Calculations on Ti2MoCu (P4/mmm) with r2SCAN yield a unit cell volume of 60.28 Å³ and a number of atoms in the cell of 4.
With LDA, we obtain for antiperovskite Ca3PbO (Pm-3m) a unit cell volume of 106.3 Å³ and a number of formula units Z of 1.
Calculations on V2CoNi2Si4 (P3m1) with PBEsol yield a unit cell volume (Z = 1) of 118.9 Å³.
With LDA, we obtain for ScBiAl2O6 (I-42m) a unit cell volume of 195.4 Å³, a number of formula units Z of 2 and a volume per atom of 9.768 Å³.
Calculations on TiIn (Pmma) with PET-OMat-S (machine-learned potential) yield a unit cell volume (Z = 2) of 77.89 Å³.
With PET-OMat-S (machine-learned potential), we obtain for LaPt2GeSb (P4/nmm) a unit cell volume (10 atoms) of 214.5 Å³ and a volume per atom of 21.45 Å³.
With r2SCAN+rVV10, we obtain for RuNbO5 (P2/c) a unit cell volume of 312.2 Å³ and a number of atoms in the cell of 28.
Calculations on Hf3MoSi2 (P2/m) with r2SCAN yield a unit cell volume of 104.4 Å³, a number of formula units Z of 1 and a volume per atom of 17.41 Å³.
With r2SCAN+U, we obtain for sarcopside ferrous orthophosphate (P21/c) a unit cell volume (Z = 2) of 303.7 Å³.
Calculations on Mg6HfAlB4 (P-6m2) with r2SCAN yield a unit cell volume of 185.8 Å³, a number of formula units Z of 1 and a volume per atom of 15.48 Å³.
With r2SCAN, we obtain for CuHf4Se4S4 (F-43m) a unit cell volume (52 atoms) of 1216 Å³.
With PBE, we obtain for Sr2PbSnO6 (P4/mmm) a unit cell volume (Z = 1) of 148.3 Å³ and a volume per atom of 14.83 Å³.
Calculations on RhZn2Ga (P63/mmc) with r2SCAN yield a unit cell volume of 120.9 Å³ and a number of atoms in the cell of 8.
Calculations on Ta3VCo2 (Fmm2) with PBEsol yield a unit cell volume of 345.7 Å³ and a number of formula units Z of 4.
Calculations on Zn16TiGe8Si7N32 (P1) with r2SCANh yield a unit cell volume (64 atoms) of 693.8 Å³.
Calculations on NaLiCu2Hf4Se10 (Amm2) with PBE yield a unit cell volume of 873.4 Å³ and a number of formula units Z of 2.
Calculations on cubic strontium titanium oxide with PET-OMat-S+D3(BJ) (machine-learned potential) yield a unit cell volume (5 atoms) of 60.06 Å³.
With r2SCAN+rVV10, we obtain for MgSc2HfTe6 (Fdd2) a unit cell volume (80 atoms) of 2377 Å³.
With r2SCAN+rVV10, we obtain for NaTlS (R-3m) a unit cell volume (hexagonal axes) of 486.2 Å³, a number of formula units Z of 6 and a volume per atom of 27.01 Å³.
With PET-OMat-S (machine-learned potential), we obtain for Cr5NiS8 (P2/m) a unit cell volume of 228.1 Å³ and a number of formula units Z of 1.
Calculations on Tm3Zr (P63/mmc) with r2SCAN yield a unit cell volume of 225.3 Å³ and a number of atoms in the cell of 8.
With PBEsol, we obtain for Zr5CN4 (R-3m) a unit cell volume (hexagonal axes, Z = 3) of 360.3 Å³ and a volume per atom of 12.01 Å³.
Calculations on LiBaSr3B3N6 (R-3m) with r2SCAN yield a unit cell volume (hexagonal axes, Z = 3) of 643.4 Å³.
Calculations on Nb2Ru5Al (Pmmm) with PBEsol yield a unit cell volume (Z = 1) of 115.5 Å³ and a volume per atom of 14.43 Å³.
Calculations on Cs2CdSnTeSe3 (Cmm2) with PBEsol yield a unit cell volume (32 atoms) of 1082 Å³.
With r2SCAN, we obtain for ScMg2In3 (Cmmm) a unit cell volume of 265.0 Å³, a number of atoms in the cell of 12 and a volume per atom of 22.08 Å³.
Calculations on In4Sb3N (P-43m) with LDA yield a unit cell volume of 226.1 Å³ and a number of atoms in the cell of 8.
With r2SCAN+rVV10, we obtain for CaAl (Cmcm) a unit cell volume (8 atoms) of 216.6 Å³.
With LDA, we obtain for BaMg2N2 (P-3m1) a unit cell volume (Z = 1) of 76.87 Å³.
Calculations on K4NaLiP2 (C2/m) with PET-OMat-S+D3(BJ) (machine-learned potential) yield a unit cell volume (32 atoms) of 885.0 Å³.
With PET-MAD-S 1.6 (machine-learned potential), we obtain for Li2CdSnSeSTe2 (Cm) a unit cell volume of 453.6 Å³, a number of formula units Z of 2 and a volume per atom of 28.35 Å³.
With mBEEF, we obtain for Sn2GeSi (P3m1) a unit cell volume of 111.5 Å³, a number of formula units Z of 1 and a volume per atom of 27.87 Å³.